Calculations on Al3ZnSc2 (R-3m) with DFT (PBEsol) yield a volume of the unit cell (hexagonal axes, 18 atoms) of 311.9 Å³ and a volume per atom of 17.33 Å³. Calculations on 4H-ZnS (P6_3mc) with DFT (PBEsol) yield a volume of the unit cell (Z = 4) of 153.9 Å³ and a volume per atom of 19.24 Å³. Calculations on zinc-blende BiIn with GAM yield a volume of the unit cell (Z = 4) of 351.2 Å³. With DFT (PBEsol), we obtain for Al2SbAs (P4/mmm) a volume of the unit cell of 82.75 Å³ and a number of formula units Z of 1. With r2SCAN meta-GGA, we obtain for PtAu8 (I4/mmm) a volume of the unit cell (Z = 2) of 311.2 Å³ and a volume per atom of 17.29 Å³. Calculations on Li12Cl9IBr2 (C2/m) with PBE+D3(BJ) yield a volume of the unit cell (48 atoms) of 834.0 Å³ and a volume per atom of 17.38 Å³. With revPBE+D3(BJ), we obtain for Cu2La (P6/mmm) a volume of the unit cell of 58.97 Å³, a number of formula units Z of 1 and a volume per atom of 19.66 Å³. With SCAN+rVV10, we obtain for AlAgSe2 (R-3m) a volume of the unit cell (hexagonal axes, 12 atoms) of 272.6 Å³ and a volume per atom of 22.72 Å³.